DFT results

* Co1 Li1 O4 P1 (Cc): r²SCAN+U, with HSE06's ε∞ highest zone-centre phonon wavenumber with the longitudinal-optical (LO) correction 1129 1/cm
* FeAlV2O8 (iron aluminum vanadium oxide) (P-1): r²SCAN+U, with HSE06's ε∞ highest zone-centre phonon wavenumber with the longitudinal-optical (LO) correction 1062 1/cm, static birefringence 5.14